Ge4SSe2Te [C2/m]
functional: PET-OMAD-S (machine-learned potential)
remark: without LO-TO splitting
maximum zone-center phonon frequency (no LO-TO splitting): 181 cm⁻¹

rubidium cesium iridium chloride Rb2CsIrCl6 [I4/m, No. 87]
functional: hybrid DFT (HSE06)
remark: without LO-TO splitting
maximum zone-center phonon frequency (no LO-TO splitting): 330 cm⁻¹

zirconium titanium nitride Zr2TiN [Immm, No. 71]
functional: PET-OMAD-S (machine-learned potential)
remark: without LO-TO splitting
maximum zone-center phonon frequency (no LO-TO splitting): 649 cm⁻¹

beryllium cadmium telluride BeCd6Te7 [R3, No. 146]
functional: PET-OMAD-S (machine-learned potential)
remark: without LO-TO splitting
maximum zone-center phonon frequency (no LO-TO splitting): 414 cm⁻¹

Y3AgGeS7 [P63, No. 173]
functional: DFT (r2SCAN)
remark: without LO-TO splitting
maximum zone-center phonon frequency (no LO-TO splitting): 429 cm⁻¹

W2Se3S [P-6m2]
functional: r2SCAN+rVV10
remark: without LO-TO splitting
maximum zone-center phonon frequency (no LO-TO splitting): 423 cm⁻¹

scandium rhodium cobalt germanide Sc3RhCo2Ge3 [Amm2, No. 38]
functional: SevenNet-l3i5 (machine-learned potential)
remark: without LO-TO splitting
maximum zone-center phonon frequency (no LO-TO splitting): 273 cm⁻¹

titanium silver germanide TiAgGe2 [P4/nmm, No. 129]
functional: DFT (PBEsol)
remark: without LO-TO splitting
maximum zone-center phonon frequency (no LO-TO splitting): 239 cm⁻¹